Q: What does r2SCAN+rVV10 with HSE06 band edges give for Fm-3m Al(111) on I-42d CuInTe2(110) (remark: this method failed a lab check: a barrier's change between two metals on one substrate)?
A: The Schottky barrier height for electrons is 0.300 eV and the Schottky barrier height for holes is 0.531 eV.

Task: estimate the r2SCAN meta-GGA result for BaPtRuO6 [P312].
Answer: d_NN(Ru–O) 1.93 angstrom, d_NN(Pt–O) 1.98 angstrom and d_NN(Ba–O) 2.67 angstrom